crystal & symmetry & method & n at 589 nm along the indicatrix axis 41° from the crystallographic c axis & refractive index at 589 nm in a direction 47° from the a axis & refractive index at 589 nm for light polarized along b \\
\hline
KYCuBr₆ & C2 & r²SCAN+rVV10 shifted to the HSE06 gap & 1.83 & 1.99 & 2.10 \\